Mg₂NbN₃ in Cmcm, No. 63; r2SCAN; magnetic moment: 0.00 Bohr magnetons per atom
Ag2HgSnTe3S in Cm, Sn vacancy; r2SCAN+rVV10 with HSE06 band edges; number of unpaired electrons per defect of charge +2: 0.00; number of unpaired electrons per defect of charge +1: 1; number of unpaired electrons per defect of charge 0: 0.00; number of unpaired electrons per defect of charge -2: 0.00
NaTl₂CaBr₅ in Cmc2₁, No. 36; r2SCAN+rVV10; Tl 6s orbital occupancy per atom: 2.0; normalized first moment of the occupied Tl 6s projected density of states about the VBM: -3.52 eV; Tl 6p orbital occupancy per atom: 0.8; Br 4p orbital occupancy per atom: 5.6; normalized first moment of the occupied Br 4p projected density of states about the VBM: -1.76 eV
Y₃InS in Cmcm, No. 63; r2SCAN+rVV10; E_form: -1.26 eV per atom
Ca2RuIrO6 in C2/m; r2SCAN; principal EFG component Vzz at the Ca site: 0.42 ×10²¹ V/m²; EFG asymmetry parameter η at the Ca site: 0.45; Ca quadrupolar coupling constant CQ (absolute value): 0.411 MHz; position of the highest-frequency peak in the calcium NQR spectrum: 0.086 MHz; principal EFG component Vzz at the Ru site: 11.2 ×10²¹ V/m²
CaCu₃Fe₂Sb₂O₁₂ in Pn3̄, No. 201, at 600 kelvin; r2SCAN+U; κL: 4.2 W/m·K; isotope-pure lattice thermal conductivity (LTC): 4.2 W/m·K; lattice thermal conductivity at a crystallite size of 100 nm: 3.3 W/m·K; lattice thermal diffusivity: 1.1 mm²/s; volumetric heat capacity at constant volume: 3.64 MJ/(m³ K); Cv-weighted anharmonic phonon linewidth as % of frequency: 3.8
MgB-terminated magnesium diboride (101̄4)–bismuth(0001) interface; r2SCAN+rVV10; interfacial spacing d: 1.65 Å
SmAuAs₂ in Cmce, No. 64; r2SCAN; reflectivity (450 nm): 47 %; reflectivity (550 nm): 52 %; reflectivity (633 nm): 50 %; reflectivity (650 nm): 50 %